Computed values

When K₂CuIn₃Se₆ (space group C2/c) is calculated with r2SCAN+D3, the volume of the unit cell is 2764 Å³ and the number of atoms in the cell is 96. We ran r2SCAN meta-GGA on orthoferrite YFO and found that its volume of the unit cell (20 atoms) is 224.4 Å³. When CsLaRh4As4 (space group P4/mmm) is calculated with DFT (PBEsol), the volume of the unit cell is 208.5 Å³, the number of atoms in the cell is 10 and the volume per atom is 20.85 Å³. When LaPt4Ag (space group F-43m) is calculated with OFR2, the volume of the unit cell is 437.3 Å³, the number of atoms in the cell is 24 and the volume per atom is 18.22 Å³. When RaAlSi5O2N7 (space group P1) is calculated with r2SCAN meta-GGA, the volume of the unit cell is 196.6 Å³ and the number of formula units Z is 1. When dinickel silicide (Ni₂Si) (space group Fm3̄m) is calculated with r2SCAN+rVV10, the volume of the unit cell (12 atoms) is 144.6 Å³. We ran r2SCAN+D3(BJ) on Ta₂WMoS₈ (space group Pmm2) and found that its volume of the unit cell is 224.2 Å³, its number of atoms in the cell is 12 and its volume per atom is 18.69 Å³. We ran DFT (PBEsol) on MgNi₂Al (space group Fm3̄m) and found that its volume of the unit cell is 200.2 Å³ and its number of formula units Z is 4. We ran r2SCAN meta-GGA on LaGdNi2 (space group Amm2) and found that its volume of the unit cell is 171.4 Å³ and its number of atoms in the cell is 8. When Ag₂In₂Te₃Se (space group C2) is calculated with OFR2, the volume of the unit cell (16 atoms) is 504.9 Å³ and the volume per atom is 31.56 Å³. We ran r2SCAN meta-GGA on Sr2ZrSnO6 (space group I4/m) and found that its volume of the unit cell is 272.9 Å³ and its number of atoms in the cell is 20. We ran DFT (PBEsol) on Ta₃W₂V (space group P4/mmm) and found that its volume of the unit cell is 96.98 Å³, its number of atoms in the cell is 6 and its volume per atom is 16.16 Å³. When BAlAs₂ (space group P3m1) is calculated with DFT (PBEsol), the volume of the unit cell (Z = 1) is 72.12 Å³. We ran r2SCAN+rVV10 on CsLiMn₂As₂ (space group Pmmn) and found that its volume of the unit cell is 278.0 Å³ and its number of formula units Z is 2. When Sc₄Rh₂In₅ (space group P2/m) is calculated with r2SCAN meta-GGA, the volume of the unit cell (11 atoms) is 232.1 Å³ and the volume per atom is 21.10 Å³. When HfZr₃O₈ (space group I4̄2m) is calculated with MACE-MPA-0 (machine-learned potential), the volume of the unit cell is 279.8 Å³ and the number of atoms in the cell is 24. When GeSiO₄ (space group P2₁/c) is calculated with SevenNet-0 (machine-learned potential), the volume of the unit cell (12 atoms) is 106.0 Å³ and the volume per atom is 8.837 Å³. We ran r2SCAN meta-GGA on Rb₄K₃F₈ (space group C2/m) and found that its volume of the unit cell (Z = 2) is 676.2 Å³. We ran SCAN on heazlewoodite (trinickel disulphide) and found that its volume of the unit cell (hexagonal axes) is 195.5 Å³ and its number of atoms in the cell is 15. We ran r2SCAN+U on NaU₃O₈ (space group P6̄2m) and found that its volume of the unit cell is 173.9 Å³ and its number of formula units Z is 1. When ZrTaZn (space group Imma) is calculated with DFT-LDA, the volume of the unit cell is 212.1 Å³, the number of formula units Z is 4 and the volume per atom is 17.68 Å³. When Pt₆AgSb (space group Fm3̄m) is calculated with HSE06 hybrid DFT, the volume of the unit cell is 509.3 Å³, the number of formula units Z is 4 and the volume per atom is 15.91 Å³. We ran HSE06 hybrid DFT on Ba2ZnBi2 (space group Cmc21) and found that its volume of the unit cell is 770.5 Å³ and its number of atoms in the cell is 20. We ran r2SCAN meta-GGA on BaAg (space group Pnma) and found that its volume of the unit cell (Z = 4) is 289.3 Å³.